formula & symmetry & method & remark & result \\
\hline
Cs4RuO4 & No. 87 & r²SCAN+D3(BJ)-ATM & not the ground state & unit cell volume (Z = 2) 435.1 Å³ \\
kesterite Cu2ZnGeTe4 & - & HSE06+D3 & - & unit cell volume 417.1 Å³; number of formula units Z 2 \\
Ba2Pt2I & P63/mmc & DFT-LDA & - & unit cell volume (10 atoms) 312.7 Å³ \\
TaTiAl10 & No. 148 & DFT (PBEsol) & - & unit cell volume (hexagonal axes) 575.8 Å³; number of formula units Z 3 \\
Hf3TiRh4Si4 & No. 6 & DFT (PBEsol) & - & unit cell volume 181.1 Å³; number of formula units Z 1 \\
Ba4ZnO & No. 71 & r2SCAN meta-GGA & - & unit cell volume (12 atoms) 442.7 Å³; volume per atom 36.89 Å³ \\
Heusler Co2VAl & - & r2SCAN meta-GGA & - & unit cell volume (Z = 4) 187.0 Å³; volume per atom 11.69 Å³ \\
Nb2MnSi2 & P4/mbm & r2SCAN meta-GGA & - & unit cell volume (Z = 2) 149.9 Å³ \\
LaNi2Ga & No. 194 & SevenNet-l3i5 (machine-learned potential) & - & unit cell volume 146.7 Å³; number of formula units Z 2 \\
copper cadmium germanium selenide & No. 31 & r²SCAN+rVV10 & - & unit cell volume 364.2 Å³; number of atoms in the cell 16 \\
CaZr2Pt2 & I4/mmm & DFT-LDA & - & unit cell volume 219.7 Å³; number of atoms in the cell 10 \\
Sc6FeSe2 & P-62m & DFT (PBEsol) & - & unit cell volume (9 atoms) 169.5 Å³; volume per atom 18.83 Å³ \\
CrRhSb & No. 62 & r2SCAN meta-GGA & - & unit cell volume 212.5 Å³; number of atoms in the cell 12 \\
Rb2Ca2AsSb & No. 99 & r²SCAN+SOC & - & unit cell volume (6 atoms) 228.4 Å³ \\
Nb3CoMo4 & No. 123 & HISS & - & unit cell volume 126.2 Å³; number of atoms in the cell 8 \\
Ni8Ge3Si & No. 25 & DFT (PBEsol) & - & unit cell volume 134.8 Å³; number of formula units Z 1 \\
hexagonal perovskite Ba5Ta4O15 & - & HSE06 hybrid DFT & - & unit cell volume (Z = 1) 344.4 Å³ \\
TiPtO4 & No. 44 & r²SCAN+D3(BJ) & - & unit cell volume (48 atoms) 512.2 Å³ \\
Ag2HgSiS4 & No. 31 & DFT (PBEsol) & - & unit cell volume (Z = 2) 347.5 Å³; volume per atom 21.72 Å³ \\
Ti6SeO5 & No. 189 & r2SCAN meta-GGA & - & unit cell volume (Z = 1) 130.6 Å³ \\
CaPt2AlGa & P4/nmm & PET-MAD-S 1.6 (machine-learned potential) & - & unit cell volume 186.5 Å³; number of atoms in the cell 10 \\
Mg3CrN4 & No. 31 & r2SCAN meta-GGA & - & unit cell volume 191.7 Å³; number of formula units Z 2; volume per atom 11.98 Å³ \\
MgCdSi2Sb3As & No. 1 & PET-OMAD-S (machine-learned potential) & - & unit cell volume (8 atoms) 224.5 Å³ \\
Fe9Al2Ge & No. 164 & MACE-MPA-0 (machine-learned potential) & - & unit cell volume (Z = 1) 143.3 Å³ \\